First-principles data

When zinc-blende aluminum phosphide is calculated with PBE+D3(BJ), the volume of the unit cell (Z = 4) is 162.1 Å³.